Calculated properties

formula, symmetry, method, cell volume [Å³], number of atoms in the cell
LiCu2Mn5Te8, P-4m2, r²SCAN, 470.1, 16